Within GGA-PBEsol, nickel platinum silicide (NiPt₃Si₈) (Pm3̄m) is found to have a minimum optical phonon frequency ω_min at the Γ point (imaginary modes negative) of 78.93 cm⁻¹.

Within r²SCAN, InAlSb2 (R3m) is found to have a minimum optical phonon frequency ω_min at the Γ point (imaginary modes negative) of 31.08 cm⁻¹.

SnGe₃Si₆ (I4̄m2) was studied in LDA, where its minimum optical phonon frequency ω_min at the Γ point (imaginary modes negative) equals 67.70 cm⁻¹.

intermetallic YRhPdZn (F4̄3m) was studied in GGA-PBEsol, where its minimum optical phonon frequency ω_min at the Γ point (imaginary modes negative) equals 122.3 cm⁻¹.

Within r²SCAN, CdCu₂SiS₄ (Pmn2₁) (using the MnCu₂SiS₄ cell parameters) is found to have a minimum optical phonon frequency ω_min at the Γ point (imaginary modes negative) of 47.71 cm⁻¹.

Lu₂S₂BrI (Pmm2) was studied in rVV10, where its minimum optical phonon frequency ω_min at the Γ point (imaginary modes negative) equals 43.87 cm⁻¹.

Within GGA-PBEsol, PbZrP₂O₈ (P3̄m1) is found to have a minimum optical phonon frequency ω_min at the Γ point (imaginary modes negative) of -70.59 cm⁻¹, an average ε_∞ of 3.694, an orientationally averaged refractive index in the long-wavelength limit of 1.922 and a birefringence Δn (n_e − n_o) of 0.011.

CaPtGe (Imm2) (at 4.5 GPa) was studied in r²SCAN, where its minimum optical phonon frequency ω_min at the Γ point (imaginary modes negative) equals 81.73 cm⁻¹.

Within PET-MAD-S 1.6 (machine-learned potential), potassium lithium cadmium sulfide (KLiCdS₂) (I4̄m2) is found to have a minimum optical phonon frequency ω_min at the Γ point (imaginary modes negative) of 51.30 cm⁻¹.

Within GGA-PBEsol, SrPbTeO₆ (P312) (+4.5% [0001]/[112̄0] shear strain) is found to have a minimum optical phonon frequency ω_min at the Γ point (imaginary modes negative) of 85.33 cm⁻¹, an average ε_∞ of 3.970 and an orientationally averaged refractive index in the long-wavelength limit of 1.992.

Within PET-MAD-S 1.6+D3(BJ) (machine-learned potential), Al₃B₂As₅ (Imm2) (ε_biax = -1.5% in the (100) plane) is found to have a minimum optical phonon frequency ω_min at the Γ point (imaginary modes negative) of 84.00 cm⁻¹.

cadmium sulfide (CdS) (P4₂/mnm) (uniaxially strained by -3.6% along [110]) was studied in GGA-PBEsol, where its minimum optical phonon frequency ω_min at the Γ point (imaginary modes negative) equals 11.87 cm⁻¹.

Au3BiTe4 (C2/m) (on the lattice of Ag3BiTe4) was studied in r²SCAN, where its minimum optical phonon frequency ω_min at the Γ point (imaginary modes negative) equals -62.27 cm⁻¹.

L21 ScCo₂Sn (5 GPa) was studied in HSE (remark: doubtful), where its minimum optical phonon frequency ω_min at the Γ point (imaginary modes negative) equals 161.7 cm⁻¹.

Within r2SCAN+D3(BJ), Ca₃Sb₂S₄Te₂ (R3̄m) (ε_biax = -1.5% in the (0001) plane) is found to have a minimum optical phonon frequency ω_min at the Γ point (imaginary modes negative) of 25.50 cm⁻¹.

Within r²SCAN, rubidium mercury scandium fluoride (RbHgScF₆) (P312) is found to have a minimum optical phonon frequency ω_min at the Γ point (imaginary modes negative) of 41.09 cm⁻¹.